TeI4 [I41/amd] by PBE => formation energy -0.1 eV/atom; vs measured: TeI4 (phase not stated): formation enthalpy = -45.18 kJ/mol (298.15 K, vapour pressure)
AgMg2InSe4 [I-42m], holes by r²SCAN+SOC => Seebeck coefficient at 900 K (doping 1e+18 per cm³) 778 μV/K, Seebeck coefficient at 900 K (doping 1e+19 per cm³) 580 μV/K, Seebeck coefficient at 900 K (doping 1e+20 per cm³) 383 μV/K, Seebeck coefficient at 900 K (doping 1e+21 per cm³) 196 μV/K
AuCaSrSi3 [Fmmm] by r²SCAN => plasma frequency 1.94 eV, rms Fermi velocity 5.34 ×10⁵ m/s, resistivity times mean free path 71.6 ×10⁻¹⁶ Ω m², lowest plasma frequency 1.50 eV, highest plasma frequency 2.14 eV, resistivity times mean free path along best axis 57.7 ×10⁻¹⁶ Ω m²
Cu4IrTa [F-43m] by LDA (remark: doubtful: it includes the strain energy of another functional's geometry) => formation energy -0.2 eV/atom